Simulation summary

We ran DFT-r2SCAN on ZrScRh10 (space group C2/m) and found that its mean distance from Zr to its 12 nearest neighbours is 2.770 Å and its mean distance from Sc to its 12 nearest neighbours is 2.768 Å.